Computed values

crystal  symmetry  system  theory  largest eigenvalue of the κ$_l$ tensor at 300 K (Peierls–Boltzmann equation, DFT-PBEsol) [W/(m·K)]  average κ$_L$ at 300 K without isotope scattering (PBEsol, phonon BTE) [W/(m·K)]  PBEsol-BTE ratio of four-phonon to total scattering for heat-transporting modes at T = 300 K [%]  PBEsol BTE phonon MFP at 50% thermal conductivity accumulation at 300 K [nm]  a-axis lattice thermal conductivity at 300 K (BTE, PBEsol) [W/(m·K)]  BTE-calculated LTC parallel to the b axis at 300 K using the PBEsol functional [W/(m·K)]
tetragonal AlAgTe$_2$  I$\bar{4}$2d  temperature: 300  DFT-PBEsol  2.18  2.14  25.6  76.7  2.18  2.18